Task: estimate the HSE06+SOC result for holes in RbNaLi6Si2O8 [C2/m] (remark: The holes are so heavy that they may hop rather than move in bands, which the calculation assumes).
Answer: Seebeck coefficient at 900 K and a carrier concentration of 1e+18 cm⁻³ 814 μV K⁻¹, Seebeck coefficient at 900 K and a carrier concentration of 1e+19 cm⁻³ 616 μV K⁻¹, Seebeck coefficient at 900 K and a carrier concentration of 1e+20 cm⁻³ 417 μV K⁻¹ and Seebeck coefficient at 900 K and a carrier concentration of 1e+21 cm⁻³ 220 μV K⁻¹

Q: What does HSE06+SOC give for hole carriers in Sb2SiTe4 [R-3m, no. 166]?
A: The Seebeck coefficient at 900 K and a carrier concentration of 1e+20 cm⁻³ is 236 μV K⁻¹.

Task: estimate the HSE06+SOC result for electrons in the conduction band of ZnSnSbAs [R3m, no. 160].
Answer: Seebeck coefficient at 900 K and a carrier concentration of 1e+18 cm⁻³ -109 μV K⁻¹, Seebeck coefficient at 900 K and a carrier concentration of 1e+19 cm⁻³ -217 μV K⁻¹ and Seebeck coefficient at 900 K and a carrier concentration of 1e+20 cm⁻³ -168 μV K⁻¹

Q: What does HSE06 give for holes in DySb [Fm-3m]?
A: The Seebeck coefficient at 900 K and a carrier concentration of 1e+18 cm⁻³ is -12 μV K⁻¹, the Seebeck coefficient at 900 K and a carrier concentration of 1e+19 cm⁻³ is -12 μV K⁻¹, the Seebeck coefficient at 900 K and a carrier concentration of 1e+20 cm⁻³ is -10 μV K⁻¹ and the Seebeck coefficient at 900 K and a carrier concentration of 1e+21 cm⁻³ is 12 μV K⁻¹.

Task: estimate the HSE06+SOC result for electrons in the conduction band of usovite (Ba2CaMgAl2F14).
Answer: Seebeck coefficient at 900 K and a carrier concentration of 1e+18 cm⁻³ -549 μV K⁻¹, Seebeck coefficient at 900 K and a carrier concentration of 1e+19 cm⁻³ -352 μV K⁻¹ and Seebeck coefficient at 900 K and a carrier concentration of 1e+20 cm⁻³ -167 μV K⁻¹

Q: What does r2SCAN+SOC give for electrons in the conduction band of PbFCl-type NdSeF?
A: The Seebeck coefficient at 900 K and a carrier concentration of 1e+18 cm⁻³ is -532 μV K⁻¹, the Seebeck coefficient at 900 K and a carrier concentration of 1e+19 cm⁻³ is -337 μV K⁻¹ and the Seebeck coefficient at 900 K and a carrier concentration of 1e+20 cm⁻³ is -155 μV K⁻¹.

Task: estimate the HSE06+SOC result for hole carriers in Cd4ZnSe5 (cadmium zinc selenide) [R3m, no. 160].
Answer: Seebeck coefficient at 900 K and a carrier concentration of 1e+18 cm⁻³ 652 μV K⁻¹, Seebeck coefficient at 900 K and a carrier concentration of 1e+19 cm⁻³ 454 μV K⁻¹, Seebeck coefficient at 900 K and a carrier concentration of 1e+20 cm⁻³ 266 μV K⁻¹ and Seebeck coefficient at 900 K and a carrier concentration of 1e+21 cm⁻³ 121 μV K⁻¹

Task: estimate the r2SCAN+SOC result for electrons in the conduction band of KC6O3NH2Cl2 [P-1, no. 2] (remark: The undoped crystal's own electrons and holes change the coefficient by 10 μV/K or more up to 10¹⁸ per cm³ at 900 K, and the second set's often at heavier doping and lower temperature too. Those values hang on the gap, and on giving electrons and holes the same relaxation time. r2SCAN usually makes a gap too narrow. HSE06 gives these bands a gap of 2.19 eV; The electrons are so heavy that they may hop rather than move in bands, which the calculation assumes).
Answer: Seebeck coefficient at 900 K and a carrier concentration of 1e+18 cm⁻³ -616 μV K⁻¹, Seebeck coefficient at 900 K and a carrier concentration of 1e+19 cm⁻³ -573 μV K⁻¹, Seebeck coefficient at 900 K and a carrier concentration of 1e+20 cm⁻³ -375 μV K⁻¹ and Seebeck coefficient at 900 K and a carrier concentration of 1e+21 cm⁻³ -172 μV K⁻¹

Q: What does HSE06+SOC give for hole carriers in BaBiO2(NO3) [Cm, no. 8]?
A: The Seebeck coefficient at 900 K and a carrier concentration of 1e+18 cm⁻³ is 738 μV K⁻¹, the Seebeck coefficient at 900 K and a carrier concentration of 1e+19 cm⁻³ is 540 μV K⁻¹, the Seebeck coefficient at 900 K and a carrier concentration of 1e+20 cm⁻³ is 343 μV K⁻¹ and the Seebeck coefficient at 900 K and a carrier concentration of 1e+21 cm⁻³ is 151 μV K⁻¹.

Q: What does HSE06+SOC give for electrons in the conduction band of BiAsTeSe2 [R3m, no. 160]?
A: The Seebeck coefficient at 900 K and a carrier concentration of 1e+18 cm⁻³ is -91 μV K⁻¹, the Seebeck coefficient at 900 K and a carrier concentration of 1e+19 cm⁻³ is -190 μV K⁻¹ and the Seebeck coefficient at 900 K and a carrier concentration of 1e+20 cm⁻³ is -132 μV K⁻¹.

Task: estimate the r2SCAN+SOC result for holes in chalcopyrite MgSiP2 [I-42d].
Answer: Seebeck coefficient at 900 K and a carrier concentration of 1e+18 cm⁻³ 752 μV K⁻¹, Seebeck coefficient at 900 K and a carrier concentration of 1e+19 cm⁻³ 555 μV K⁻¹, Seebeck coefficient at 900 K and a carrier concentration of 1e+20 cm⁻³ 361 μV K⁻¹ and Seebeck coefficient at 900 K and a carrier concentration of 1e+21 cm⁻³ 183 μV K⁻¹

Task: estimate the r2SCAN+SOC result for electrons in CsRb2PdF5 [P4/mbm] (remark: The electrons are so heavy that they may hop rather than move in bands, which the calculation assumes).
Answer: Seebeck coefficient at 900 K and a carrier concentration of 1e+18 cm⁻³ -801 μV K⁻¹, Seebeck coefficient at 900 K and a carrier concentration of 1e+19 cm⁻³ -603 μV K⁻¹, Seebeck coefficient at 900 K and a carrier concentration of 1e+20 cm⁻³ -404 μV K⁻¹ and Seebeck coefficient at 900 K and a carrier concentration of 1e+21 cm⁻³ -198 μV K⁻¹